First-principles data

- Y2CN2O2 [No. 164]: r²SCAN lowest optical phonon at the zone centre (negative if imaginary) 121.1 cm⁻¹, mean electronic relative permittivity 3.797, long-wavelength refractive index (mean over directions) 1.949, birefringence (extraordinary less ordinary index) 0.281
- Ca4Al3CrSiBO14 [No. 1]: HSE sizes of the largest moments within atomic spheres (Cr) 1.48 μB
- HgP2 [No. 160]: r²SCAN+rVV10 spontaneous polarisation 1.6 μC/cm², switching barrier upper bound 3.4 meV/atom, polar well depth upper bound 2.2 meV/atom, non-polar reference's energy above the crystal 2.2 meV/atom
- Ca2YbSbO6 [Pc]: r²SCAN nearest neighbours (Sb–O) 1.97 Å, nearest neighbours (Yb–O) 2.20 Å, nearest neighbours (Ca–O) 2.23 Å
- KHg2F5 [No. 71]: GGA-PBEsol elastic Debye temperature 203.2 K
- SrAg2SnSe3S [No. 1]: r²SCAN+rVV10 electron effective mass 0.27 m_e
- Lu(HSeO3)(SeO3)·2H2O [No. 19]: r²SCAN with spin–orbit coupling r2SCAN gap with the coupling 5.01 eV
- film of R-3m PtCoO2(0001) on Cmcm NaAlF4(010): r²SCAN+rVV10 (remark: this method failed a lab check: work of separation) work of separation 0.469 J/m²